First-principles data

compound	symmetry	method	mass density [g/cm³]	ΔE vs. competing phases [meV per atom]	cohesive energy (E_coh) [eV/atom]
Ba3Te2O9	P63/mmc	r2SCAN meta-GGA	6.27	-13	4.74